BaRhIn3Sn in Pmma by r²SCAN → cell volume V (12 atoms) 313.6 Å³, volume per atom 26.13 Å³
zinc-blende BP in F-43m by r²SCAN → volume of the conventional unit cell 93.36 Å³, number of atoms in the cell 8
YSc2GaO in P4/mmm by r²SCAN → unit cell volume 89.10 Å³, number of atoms in the cell 5
C15H14F2N2O in P21212 by r2SCAN+rVV10 → unit cell volume (Z = 2) 633.8 Å³, volume per atom 9.320 Å³
Cs2Be2O(P2O7) in C2/m by r2SCAN+rVV10 → cell volume V (28 atoms) 394.8 Å³
yttrium orthotantalate in Cmmm by MACE-MPA-0 (machine-learned potential) → unit-cell volume (Z = 2) 163.1 Å³, volume per atom 13.59 Å³
elemental tin in Imma by DFT-LDA → volume of the unit cell 105.5 Å³, number of atoms in the cell 4
TlCuIO6 in P312 by r²SCAN → unit cell volume 110.6 Å³, number of formula units Z 1, volume per atom 12.29 Å³
Mg2Sc2Ag3 in R-3m by r2SCAN+SOC → volume of the unit cell (hexagonal axes, 21 atoms) 430.6 Å³
InGaSe3 in P63/mmc by GGA-PBEsol → volume of the unit cell 245.8 Å³, number of atoms in the cell 10
LuTaC2 in R-3m by r²SCAN → unit cell volume (hexagonal axes) 149.3 Å³, number of formula units Z 3
NpPd5Al2 in I4/mmm by r²SCAN → volume of the unit cell (16 atoms) 258.4 Å³
Y2Fe2C3 in C2/m by r²SCAN → cell volume (Z = 2) 184.4 Å³
Cs2WS4 in Ama2 by r2SCAN+rVV10 → cell volume 1009 Å³, number of formula units Z 4, volume per atom 36.04 Å³
Mg2CeCu9 in P63/mmc by DFT-LDA → cell volume 327.4 Å³, number of atoms in the cell 24
europium(III) oxybromide in P4/nmm by r2SCAN+D3(BJ) → unit-cell volume (Z = 2) 123.2 Å³